Computed values

| Crystal | Space group | System | Method | Result |
|---|---|---|---|---|
| Cu₀.₅Ag₀.₅AlS₂ | I4̄2d | substitutionally disordered alloy | DFT-HSE06 | theoretical band gap in the presence of spin-orbit coupling 2.99 eV; theoretical bandgap bowing coefficient b 0.66 eV |
| CuAl(Te₀.₇₅S₀.₂₅)₂ | I4̄2d | substitutionally disordered alloy | DFT-HSE06 | theoretical band gap in the presence of spin-orbit coupling 1.93 eV; theoretical bandgap bowing coefficient b 2.45 eV; optical bowing coefficient including spin–orbit interaction 2.35 eV |
| CuZrSnS₄ | Imma | - | DFT-r2SCAN | theoretical band gap in the presence of spin-orbit coupling 0.00 eV |
| SrScPt₂In | I4̄m2 | - | DFT-r2SCAN | theoretical band gap in the presence of spin-orbit coupling 0.00 eV |
| La₂Pd₄AgSn₃ | P4̄m2 | - | DFT-r2SCAN | theoretical band gap in the presence of spin-orbit coupling 0.00 eV |
| Sn₀.₆₁₉Hf₀.₃₈₁O₂ | P4₂/mnm | substitutionally disordered alloy | DFT-HSE06 | theoretical band gap in the presence of spin-orbit coupling 3.92 eV; theoretical bandgap bowing coefficient b -0.08 eV |
| Sr₂IrInN | P4/mmm | - | DFT-r2SCAN | theoretical band gap in the presence of spin-orbit coupling 0.00 eV |
| Ba₃V₀.₅As₁.₅O₈ | R3̄m | substitutionally disordered alloy | DFT-HSE06 | theoretical band gap in the presence of spin-orbit coupling 5.67 eV |
| PdAu₂Bi | Pmmn | - | DFT-r2SCAN | theoretical band gap in the presence of spin-orbit coupling 0.00 eV |
| Tl₅Pu₃O₁₂ | P6̄2m | - | DFT-r2SCAN | theoretical band gap in the presence of spin-orbit coupling 0.00 eV |
| MgPdAu6 | P-6m2 | - | DFT-r2SCAN | theoretical band gap in the presence of spin-orbit coupling 0.00 eV |
| Ba₂PtAu₆Bi | C2/m | - | DFT-r2SCAN | theoretical band gap in the presence of spin-orbit coupling 0.00 eV |